Calculated properties

| crystal | symmetry | functional | magnetic moment [μB per formula unit] |
|---|---|---|---|
| Gd2MgSe4 | I-42d | r²SCAN | 0.00 |